Calculated properties

crystal & symmetry & case & functional & remark & highest Γ-point phonon frequency [cm-1] \\
\hline
tin magnesium selenide (SnMgSe$_{2}$) & P6$_{3}$mc & +0.8% uniaxial strain along [1-100] & rVV10 & without LO-TO splitting & 292 \\
Cu2RhCl6 & R-3 & - & rVV10 & without LO-TO splitting & 301 \\
niobium nickel silicide (Nb$_{2}$NiSi$_{2}$) & Immm & - & MACE-MPA-0 (machine-learned potential) & without LO-TO splitting & 392 \\
GaAsO$_{3}$ & R3m & - & PBEsol0+SOC & without LO-TO splitting & 804 \\
Zr$_{5}$C$_{4}$N & R-3m & - & r²SCAN & without LO-TO splitting & 661 \\
silver germanide (Ag$_{8}$Ge) & I4/mmm & - & PET-OMAD-S (machine-learned potential) & without LO-TO splitting & 155 \\
Hg$_{4}$Cd$_{3}$SSe$_{6}$ & Cm & - & Stillinger-Weber (force field) & without LO-TO splitting & 343 \\
Pr-Zn-Al compound PrZn$_{2}$Al$_{2}$ & I4/mmm & - & r²SCAN & without LO-TO splitting & 274 \\
Cu$_{2}$As$_{2}$Se$_{5}$ & C2/m & - & r2SCAN+rVV10 & without LO-TO splitting & 282 \\
Ru2Ta2C3 & C2/m & - & MACE-MPA-0 (machine-learned potential) & without LO-TO splitting & 604 \\
FeC$_{6}$O$_{4}$Cl$_{2}$·3H$_{2}$O & C2/c & - & r2SCAN+U+rVV10 & without LO-TO splitting & 3662 \\
W-Co-Pt-Cu compound W$_{2}$CoPt$_{4}$Cu & P4/mmm & - & EAM (force field) & without LO-TO splitting & 213 \\
TiCu2Ni2 & I4/mmm & on the lattice of TiCu2Al2 & r²SCAN & without LO-TO splitting & 202 \\
TiP$_{2}$S$_{6}$ & Fdd2 & - & r2SCAN+rVV10 & without LO-TO splitting & 624 \\
Ga$_{2}$MoO$_{10}$Se$_{2}$ & Pnma & - & r²SCAN & without LO-TO splitting & 997 \\
double perovskite ZrMgLa$_{2}$O$_{6}$ & - & - & HSE06 & without LO-TO splitting & 686 \\
C$_{5}$H$_{11}$KO$_{8}$S & P2$_{1}$ & - & r2SCAN+rVV10 & without LO-TO splitting & 3628 \\
strontium magnesium fluoride (SrMg$_{2}$F$_{6}$) & P-31m & - & r²SCAN & without LO-TO splitting & 472 \\
Cu$_{6}$PNbS$_{8}$ & P-4m2 & - & SevenNet-l3i5 (machine-learned potential) & without LO-TO splitting & 440 \\
W-Ta-Al compound W$_{2}$TaAl$_{3}$ & Cmmm & - & PET-OMat-S (machine-learned potential) & without LO-TO splitting & 340 \\
VCo2Ga3 & P4/mmm & - & r²SCAN & without LO-TO splitting & 282 \\
Zn$_{7}$CdSe$_{2}$Te$_{6}$ & Pmm2 & +0.8% biaxial strain in the (010) plane & r²SCAN & without LO-TO splitting & 204 \\
CdMg3S3Se & Pmm2 & - & r²SCAN & without LO-TO splitting & 383 \\
tantalum germanide (Ta$_{2}$Ge) & I4/mcm & - & PBEsol & without LO-TO splitting & 304 \\